Computed values

Calculations on the (110) surface plane of Mg2GeSiN4 [Pmn21, no. 31] (8.4 Å thick film) with rev-vdW-DF2 (remark: doubtful: it includes the strain energy of another functional's geometry) yield a specific surface energy of 1.77 J m⁻².

With DFT (PBEsol), we obtain for the (310) surface of Sc3Ni6Si2 [Im-3m] (no spin) a specific surface energy of 2.23 J m⁻².

With DFT (r2SCAN), we obtain for the (010) surface of Cd2ZnS3 [Imm2] a specific surface energy of 0.49 J m⁻².

With r²SCAN+SOC, we obtain for the (110) surface plane of W2Rh3Zn [P4/mmm, no. 123] (5.9 Å thick film) (remark: doubtful: it includes the strain energy of another functional's geometry) a specific surface energy of 2.84 J m⁻².

With r²SCAN+rVV10, we obtain for the (0001) surface plane of Bi3SbSe6 [R3m, no. 160] a specific surface energy of 0.15 J m⁻².

With DFT (r2SCAN), we obtain for the (101) surface of La2ZnO4 [Pnma] a specific surface energy of 0.70 J m⁻².

With r²SCAN+rVV10, we obtain for the (1-14) surface of AgMoOF5 [P-1] (remark: perhaps lowered by a distortion) a specific surface energy of 0.23 J m⁻².

With DFT (r2SCAN), we obtain for the (10-12) surface of Zr3TaGa2N2 [P3m1] a specific surface energy of 1.72 J m⁻².

With PET-OMat-S (machine-learned potential), we obtain for the (100) surface of MoIr4Cu3Al4 [C2] (8.1 Å film) a specific surface energy of 2.02 J m⁻².

Calculations on the (110) surface of HfAu2Zn [Fm-3m] (9.2 Å film) with hybrid DFT (HSE06) (remark: doubtful: it includes the strain energy of another functional's geometry) yield a specific surface energy of 1.41 J m⁻².

Calculations on the (0001) surface plane of hafnium digermanide (HfGe2) [P6222, no. 180] (21.0 Å thick film) with DFT (r2SCAN) yield a specific surface energy of 1.68 J m⁻².

With DFT (r2SCAN), we obtain for the (201) surface plane of NaP4N7 [C2/c, no. 15] (remark: perhaps lowered by a distortion) a specific surface energy of 1.60 J m⁻².